{"compound": "KAuS", "space_group": "Cmcm, #63", "method": "DFT (r2SCAN)", "frequency of the lowest Γ-point optical mode (negative values denote imaginary frequencies) [cm-1]": 44.17, "mean coefficient of linear thermal expansion at T = 300 K [ppm/°C]": 30.71, "mode-averaged Grüneisen parameter at T = 300 K": 1.143, "isobaric heat capacity at 300 K [J/(mol K)]": 72.99, "entropy (298.15 K) [J/(mol K)]": 129.15}